| Formula | Symmetry | Method | Remark | Result |
|---|---|---|---|---|
| Mg2Si | Fm-3m | SevenNet-0 (machine-learned potential) | - | cell volume V 257.6 Å³; number of atoms in the cell 12; volume per atom 21.47 Å³ |
| Ca2CuAu3Al4 | P-4m2 | r²SCAN | - | cell volume V (Z = 1) 195.4 Å³ |
| HgAs2 | Fmmm | GGA-PBEsol | doubtful | cell volume V (Z = 4) 264.8 Å³ |
| tetragonal YScInN3 | I4mm, No. 107 | GGA-PBE | - | cell volume V (Z = 2) 158.4 Å³ |
| monoclinic GaAl3InBAs6 | Cm, No. 8 | r2SCAN+D3(BJ) | - | cell volume V 523.5 Å³; number of formula units Z 2 |
| monoclinic SnMoS4 | P2/m, No. 10 | rev-vdW-DF2 | - | cell volume V 123.8 Å³; number of atoms in the cell 6 |
| orthorhombic Sb4N6O | Pnnm, No. 58 | HSE | - | cell volume V (Z = 2) 469.3 Å³ |
| orthorhombic Ba2MoO4 | Immm, No. 71 | r2SCAN+U | - | cell volume V 221.3 Å³; number of formula units Z 2; volume per atom 15.81 Å³ |
| MgO | Fm-3m | r²SCAN | - | cell volume V 73.83 Å³; number of formula units Z 4; volume per atom 9.229 Å³ |
| tetragonal Nb2CoZn | P4/mmm, No. 123 | r²SCAN | - | cell volume V (4 atoms) 59.45 Å³ |
| orthorhombic ZrRuAl | Cmcm, No. 63 | HSE | - | cell volume V (12 atoms) 203.6 Å³; volume per atom 16.97 Å³ |
| orthorhombic PrYPd2 | Pmmn, No. 59 | r²SCAN | - | cell volume V 188.8 Å³; number of formula units Z 2; volume per atom 23.60 Å³ |
| cubic BeHg3S4 | P-43m, No. 215 | SevenNet-0 (machine-learned potential) | - | cell volume V (Z = 1) 185.1 Å³ |
| BAl2As2Sb | P3m1 | GGA-PBEsol | - | cell volume V 130.5 Å³; number of formula units Z 1 |
| NbPd8Zn2 | C2/m | r²SCAN | - | cell volume V 325.6 Å³; number of atoms in the cell 22; volume per atom 14.80 Å³ |
| GaV3O9 | P63/m | r²SCAN | - | cell volume V (Z = 2) 470.3 Å³ |